First-principles data

K₂NbBiO₆ (space group Fm3̄m) was studied in revPBE, where its unit cell volume (Z = 4) equals 584.7 Å³.
Within r²SCAN, TaSiAs (space group P4/nmm) is found to have a unit cell volume of 96.48 Å³ and a number of atoms in the cell of 6.
berndtite (tin(IV) sulfide) (space group P3̄m1) was studied in PBE+D3(BJ), where its unit cell volume (3 atoms) equals 67.55 Å³.
Within r2SCAN+rVV10, HgSeS2 (space group C2) is found to have a unit cell volume (8 atoms) of 193.7 Å³.
CaSi₂Se₅ (space group Pbam) was studied in r²SCAN, where its unit cell volume (Z = 8) equals 1842 Å³.
Within HSE06, MnFe₂In (space group Fm3̄m) (remark: not the ground state) is found to have a unit cell volume of 256.4 Å³, a number of atoms in the cell of 16 and a volume per atom of 16.03 Å³.
LaAg₂Si₂ (space group I4/mmm) was studied in PBEsol, where its unit cell volume (10 atoms) equals 190.9 Å³.
MgCdCu₄O₆ (space group Pmm2) was studied in rMS-RPBEl, where its unit cell volume equals 136.3 Å³ and its number of formula units Z equals 1.
Within r²SCAN, Sr₄PbSnS₆ (space group C2/m) is found to have a unit cell volume (Z = 2) of 650.4 Å³ and a volume per atom of 27.10 Å³.
Within PBE, BaSrH₃NO₆ (space group P6̄) is found to have a unit cell volume of 152.8 Å³, a number of formula units Z of 1 and a volume per atom of 12.73 Å³.
Within r2SCAN+rVV10, Fr₂LiPmI₆ (space group Fm3̄m) is found to have a unit cell volume of 1732 Å³ and a number of atoms in the cell of 40.
Within r2SCAN+rVV10, Pd₂CuAg₄Au₂ (space group C2/m) is found to have a unit cell volume of 286.2 Å³ and a number of formula units Z of 2.